Computed values

zinc-blende CdS / an estimate of the branch point (r²SCAN) / EBP − E_VBM 1.51 eV